We ran PBEsol on trigonal Lu2SSeH2 (space group P-3m1) and found that its volume of the unit cell (6 atoms) is 86.17 Å³.

When calcium acetylide-III (space group C2/m) is calculated with PBEsol, the unit cell volume is 188.4 Å³ and the number of formula units Z is 4.